{"compound": "La5Nb2O12", "space_group": "C2/m, no. 12", "method": "r2SCAN shifted to the HSE06 gap", "theoretical absorption threshold measured from the band-gap energy [eV]": 0.02, "energy at which direct absorption first reaches 10 per micrometre [eV]": 1.87, "589 nm absorption coefficient due to k-conserving transitions [per μm]": 0.00, "ideal solar cell efficiency for a 0.5 μm thick absorber with direct absorption only [%]": 8.9}
{"compound": "AgIn3P2Te2", "space_group": "P-4m2, no. 115", "method": "r2SCAN+rVV10 shifted to the HSE06 gap", "theoretical absorption threshold measured from the band-gap energy [eV]": 0.05, "energy at which direct absorption first reaches 10 per micrometre [eV]": 2.41, "589 nm absorption coefficient due to k-conserving transitions [per μm]": 9.0, "ideal solar cell efficiency for a 0.5 μm thick absorber with direct absorption only [%]": 22.3}
{"compound": "Sc2Se2S", "space_group": "C2/m, no. 12", "method": "r2SCAN shifted to the HSE06 gap", "theoretical absorption threshold measured from the band-gap energy [eV]": 0.96, "energy at which direct absorption first reaches 10 per micrometre [eV]": 2.70, "589 nm absorption coefficient due to k-conserving transitions [per μm]": 0.00, "ideal solar cell efficiency for a 0.5 μm thick absorber with direct absorption only [%]": 7.0}
{"compound": "K2NaPbF6", "space_group": "P21/c, no. 14", "method": "r2SCAN shifted to the HSE06 gap", "theoretical absorption threshold measured from the band-gap energy [eV]": 0.24, "energy at which direct absorption first reaches 10 per micrometre [eV]": 1.55, "589 nm absorption coefficient due to k-conserving transitions [per μm]": 0.00, "ideal solar cell efficiency for a 0.5 μm thick absorber with direct absorption only [%]": 5.1}
{"compound": "Ba2PuHfN4", "space_group": "P4mm", "method": "r2SCAN shifted to the HSE06 gap", "theoretical absorption threshold measured from the band-gap energy [eV]": 0.20, "energy at which direct absorption first reaches 10 per micrometre [eV]": 1.77, "ideal solar cell efficiency for a 0.5 μm thick absorber with direct absorption only [%]": 26.2}
{"compound": "CsCeMnTe3", "space_group": "Cmcm", "method": "r2SCAN+rVV10 shifted to the HSE06 gap", "theoretical absorption threshold measured from the band-gap energy [eV]": 0.09, "energy at which direct absorption first reaches 10 per micrometre [eV]": 3.64, "589 nm absorption coefficient due to k-conserving transitions [per μm]": 0.00, "ideal solar cell efficiency for a 0.5 μm thick absorber with direct absorption only [%]": 6.2}
{"compound": "Sc2TiSe4", "space_group": "C2/m", "method": "r2SCAN shifted to the HSE06 gap", "theoretical absorption threshold measured from the band-gap energy [eV]": 0.41, "energy at which direct absorption first reaches 10 per micrometre [eV]": 1.52, "589 nm absorption coefficient due to k-conserving transitions [per μm]": 35, "ideal solar cell efficiency for a 0.5 μm thick absorber with direct absorption only [%]": 20.9}
{"compound": "Rb2Cd2BiAs", "space_group": "P4mm", "method": "r2SCAN+rVV10 shifted to the HSE06 gap", "theoretical absorption threshold measured from the band-gap energy [eV]": 0.07, "energy at which direct absorption first reaches 10 per micrometre [eV]": 1.92, "589 nm absorption coefficient due to k-conserving transitions [per μm]": 18, "ideal solar cell efficiency for a 0.5 μm thick absorber with direct absorption only [%]": 8.5}
{"compound": "TlIrTeO6", "space_group": "Imma", "method": "r2SCAN shifted to the HSE06 gap", "theoretical absorption threshold measured from the band-gap energy [eV]": 0.19, "energy at which direct absorption first reaches 10 per micrometre [eV]": 1.59}
{"compound": "PbAc2CoO6", "space_group": "P21/c, no. 14", "method": "r2SCAN+U shifted to the HSE06 gap", "theoretical absorption threshold measured from the band-gap energy [eV]": 0.72, "energy at which direct absorption first reaches 10 per micrometre [eV]": 3.50, "589 nm absorption coefficient due to k-conserving transitions [per μm]": 0.00, "ideal solar cell efficiency for a 0.5 μm thick absorber with direct absorption only [%]": 6.8}
{"compound": "C18H10FeN4", "space_group": "P-1, no. 2", "method": "r2SCAN+rVV10 shifted to the HSE06 gap", "theoretical absorption threshold measured from the band-gap energy [eV]": 0.01, "energy at which direct absorption first reaches 10 per micrometre [eV]": 2.06, "ideal solar cell efficiency for a 0.5 μm thick absorber with direct absorption only [%]": 13.2}
{"compound": "CdFeCl14", "space_group": "P1, no. 1", "method": "r2SCAN+rVV10 shifted to the HSE06 gap", "theoretical absorption threshold measured from the band-gap energy [eV]": 0.02, "energy at which direct absorption first reaches 10 per micrometre [eV]": 0.79, "ideal solar cell efficiency for a 0.5 μm thick absorber with direct absorption only [%]": 22.8}
{"compound": "K3Pm3ZrS8", "space_group": "R-3m", "method": "r2SCAN+rVV10 shifted to the HSE06 gap", "remark": "4f levels left out", "theoretical absorption threshold measured from the band-gap energy [eV]": 0.39, "energy at which direct absorption first reaches 10 per micrometre [eV]": 3.49, "589 nm absorption coefficient due to k-conserving transitions [per μm]": 0.00, "ideal solar cell efficiency for a 0.5 μm thick absorber with direct absorption only [%]": 3.6}
{"compound": "K3MnRh3S8", "space_group": "R-3m, no. 166", "method": "r2SCAN shifted to the HSE06 gap", "theoretical absorption threshold measured from the band-gap energy [eV]": 0.16, "energy at which direct absorption first reaches 10 per micrometre [eV]": 1.77, "589 nm absorption coefficient due to k-conserving transitions [per μm]": 11, "ideal solar cell efficiency for a 0.5 μm thick absorber with direct absorption only [%]": 28.9}
{"compound": "CuAuAl2O4", "space_group": "P-6m2, no. 187", "method": "r2SCAN shifted to the HSE06 gap", "theoretical absorption threshold measured from the band-gap energy [eV]": 0.61, "energy at which direct absorption first reaches 10 per micrometre [eV]": 2.83, "589 nm absorption coefficient due to k-conserving transitions [per μm]": 0.00, "ideal solar cell efficiency for a 0.5 μm thick absorber with direct absorption only [%]": 5.0}
{"compound": "Cu2Mn3V(PO4)6", "space_group": "P1, no. 1", "method": "r2SCAN+U shifted to the HSE06 gap", "theoretical absorption threshold measured from the band-gap energy [eV]": 0.05, "energy at which direct absorption first reaches 10 per micrometre [eV]": 3.10, "589 nm absorption coefficient due to k-conserving transitions [per μm]": 0.00, "ideal solar cell efficiency for a 0.5 μm thick absorber with direct absorption only [%]": 12.6}
{"compound": "GaTaOBr4", "space_group": "C2, no. 5", "method": "r2SCAN+rVV10 shifted to the HSE06 gap", "theoretical absorption threshold measured from the band-gap energy [eV]": 0.47, "energy at which direct absorption first reaches 10 per micrometre [eV]": 2.70, "589 nm absorption coefficient due to k-conserving transitions [per μm]": 0.00, "ideal solar cell efficiency for a 0.5 μm thick absorber with direct absorption only [%]": 11.2}
{"compound": "CaSc2S4", "space_group": "Cmcm, no. 63", "method": "r2SCAN shifted to the HSE06 gap", "theoretical absorption threshold measured from the band-gap energy [eV]": 0.71, "energy at which direct absorption first reaches 10 per micrometre [eV]": 3.33, "589 nm absorption coefficient due to k-conserving transitions [per μm]": 0.00, "ideal solar cell efficiency for a 0.5 μm thick absorber with direct absorption only [%]": 9.1}
{"compound": "Ba3GeSe5", "space_group": "Pnma, no. 62", "method": "r2SCAN+rVV10 shifted to the HSE06 gap", "theoretical absorption threshold measured from the band-gap energy [eV]": 0.22, "energy at which direct absorption first reaches 10 per micrometre [eV]": 3.05, "589 nm absorption coefficient due to k-conserving transitions [per μm]": 0.00, "ideal solar cell efficiency for a 0.5 μm thick absorber with direct absorption only [%]": 10.4}
{"compound": "La3NiFeS7", "space_group": "P63, no. 173", "method": "r2SCAN shifted to the HSE06 gap", "theoretical absorption threshold measured from the band-gap energy [eV]": 0.01, "energy at which direct absorption first reaches 10 per micrometre [eV]": 2.74, "589 nm absorption coefficient due to k-conserving transitions [per μm]": 0.00, "ideal solar cell efficiency for a 0.5 μm thick absorber with direct absorption only [%]": 12.7}
{"compound": "La3MgTi4O12", "space_group": "P1, no. 1", "method": "r2SCAN+U shifted to the HSE06 gap", "theoretical absorption threshold measured from the band-gap energy [eV]": 0.26, "energy at which direct absorption first reaches 10 per micrometre [eV]": 1.86, "589 nm absorption coefficient due to k-conserving transitions [per μm]": 17, "ideal solar cell efficiency for a 0.5 μm thick absorber with direct absorption only [%]": 23.1}
{"compound": "Rb2HgO", "space_group": "Cm", "method": "r2SCAN+rVV10 shifted to the HSE06 gap", "theoretical absorption threshold measured from the band-gap energy [eV]": 0.31, "energy at which direct absorption first reaches 10 per micrometre [eV]": 1.86, "ideal solar cell efficiency for a 0.5 μm thick absorber with direct absorption only [%]": 21.5}
{"compound": "NpSe4Br6", "space_group": "P-1, no. 2", "method": "r2SCAN+rVV10 shifted to the HSE06 gap", "theoretical absorption threshold measured from the band-gap energy [eV]": 0.34, "energy at which direct absorption first reaches 10 per micrometre [eV]": 1.77, "589 nm absorption coefficient due to k-conserving transitions [per μm]": 18, "ideal solar cell efficiency for a 0.5 μm thick absorber with direct absorption only [%]": 22.4}
{"compound": "SrCaSi2P4", "space_group": "I-4, no. 82", "method": "r2SCAN shifted to the HSE06 gap", "theoretical absorption threshold measured from the band-gap energy [eV]": 0.76, "energy at which direct absorption first reaches 10 per micrometre [eV]": 3.00, "589 nm absorption coefficient due to k-conserving transitions [per μm]": 0.00, "ideal solar cell efficiency for a 0.5 μm thick absorber with direct absorption only [%]": 7.1}
{"compound": "Ba3TeSe2", "space_group": "Immm, no. 71", "method": "r2SCAN+rVV10 shifted to the HSE06 gap", "theoretical absorption threshold measured from the band-gap energy [eV]": 0.29, "energy at which direct absorption first reaches 10 per micrometre [eV]": 3.11, "589 nm absorption coefficient due to k-conserving transitions [per μm]": 0.00, "ideal solar cell efficiency for a 0.5 μm thick absorber with direct absorption only [%]": 6.5}
{"compound": "ZnV2S4", "space_group": "Ima2, no. 46", "method": "r2SCAN shifted to the HSE06 gap", "theoretical absorption threshold measured from the band-gap energy [eV]": 0.19, "energy at which direct absorption first reaches 10 per micrometre [eV]": 1.61, "589 nm absorption coefficient due to k-conserving transitions [per μm]": 38, "ideal solar cell efficiency for a 0.5 μm thick absorber with direct absorption only [%]": 26.1}
{"compound": "RbK2Au3As2", "space_group": "R-3m, no. 166", "method": "r2SCAN+rVV10 shifted to the HSE06 gap", "theoretical absorption threshold measured from the band-gap energy [eV]": 0.02, "energy at which direct absorption first reaches 10 per micrometre [eV]": 2.05, "589 nm absorption coefficient due to k-conserving transitions [per μm]": 12, "ideal solar cell efficiency for a 0.5 μm thick absorber with direct absorption only [%]": 31.6}
{"compound": "NaTlWF6", "space_group": "P-31c, no. 163", "method": "r2SCAN+U shifted to the HSE06 gap", "theoretical absorption threshold measured from the band-gap energy [eV]": 1.77, "energy at which direct absorption first reaches 10 per micrometre [eV]": 6.07, "589 nm absorption coefficient due to k-conserving transitions [per μm]": 0.20, "ideal solar cell efficiency for a 0.5 μm thick absorber with direct absorption only [%]": 1.5}
{"compound": "NaPuO2", "space_group": "C2/c, no. 15", "method": "r2SCAN shifted to the HSE06 gap", "theoretical absorption threshold measured from the band-gap energy [eV]": 0.15, "energy at which direct absorption first reaches 10 per micrometre [eV]": 2.22, "589 nm absorption coefficient due to k-conserving transitions [per μm]": 1.9, "ideal solar cell efficiency for a 0.5 μm thick absorber with direct absorption only [%]": 19.9}
{"compound": "CsNaNbBr6", "space_group": "P-31c, no. 163", "method": "r2SCAN+rVV10 shifted to the HSE06 gap", "theoretical absorption threshold measured from the band-gap energy [eV]": 0.15, "energy at which direct absorption first reaches 10 per micrometre [eV]": 3.63, "589 nm absorption coefficient due to k-conserving transitions [per μm]": 0.00, "ideal solar cell efficiency for a 0.5 μm thick absorber with direct absorption only [%]": 8.9}
{"compound": "V3AsTe3", "space_group": "P63/m", "method": "r2SCAN shifted to the HSE06 gap", "theoretical absorption threshold measured from the band-gap energy [eV]": 0.11, "energy at which direct absorption first reaches 10 per micrometre [eV]": 0.52, "589 nm absorption coefficient due to k-conserving transitions [per μm]": 40, "ideal solar cell efficiency for a 0.5 μm thick absorber with direct absorption only [%]": 0.8}
{"compound": "BiScSe3", "space_group": "R3m, no. 160", "method": "r2SCAN shifted to the HSE06 gap + SOC", "theoretical absorption threshold measured from the band-gap energy [eV]": 0.05, "energy at which direct absorption first reaches 10 per micrometre [eV]": 1.65, "589 nm absorption coefficient due to k-conserving transitions [per μm]": 16, "ideal solar cell efficiency for a 0.5 μm thick absorber with direct absorption only [%]": 21.6}